DFT results

Crystal; Space group; Theory; Result
Cs3KO6; R-3c, No. 167; DFT-r2SCAN; "mean net atomic charge of Cs from Bader analysis 0.85 e; mean net atomic charge of K from Bader analysis 0.86 e; mean net atomic charge of O from Bader analysis -0.57 e"
CuPdRhSc; Pmmm, No. 47; DFT-r2SCAN; "mean net atomic charge of Sc from Bader analysis 1.60 e; mean net atomic charge of Rh from Bader analysis -0.80 e; mean net atomic charge of Pd from Bader analysis -0.71 e; mean net atomic charge of Cu from Bader analysis -0.09 e"
Cu3Mn4Y2C3; C2/c, No. 15; DFT-r2SCAN; "mean net atomic charge of Y from Bader analysis 1.72 e; mean net atomic charge of Mn from Bader analysis 0.79 e; mean net atomic charge of Cu from Bader analysis -0.64 e; mean net atomic charge of C from Bader analysis -1.55 e"
Al2Pd5Mn; I4/mmm, No. 139; DFT-r2SCAN; "mean net atomic charge of Mn from Bader analysis 0.94 e; mean net atomic charge of Pd from Bader analysis -0.98 e; mean net atomic charge of Al from Bader analysis 1.99 e"
In5Pd6Ni; Immm, No. 71; DFT-r2SCAN; "mean net atomic charge of Ni from Bader analysis 0.19 e; mean net atomic charge of Pd from Bader analysis -0.57 e; mean net atomic charge of In from Bader analysis 0.65 e"
La3Y2Bi3; P63/mcm; r²SCAN+rVV10; "mean net atomic charge of La from Bader analysis 1.07 e; mean net atomic charge of Y from Bader analysis 1.23 e; mean net atomic charge of Bi from Bader analysis -1.81 e"
Al2Cu6Ca3; Im-3m, No. 229; DFT-r2SCAN; "mean net atomic charge of Ca from Bader analysis 1.30 e; mean net atomic charge of Cu from Bader analysis -0.86 e; mean net atomic charge of Al from Bader analysis 0.70 e"
ilmenite-type TlSbO3; -; r²SCAN+rVV10; "mean net atomic charge of Tl from Bader analysis 0.77 e; mean net atomic charge of Sb from Bader analysis 3.03 e; mean net atomic charge of O from Bader analysis -1.27 e"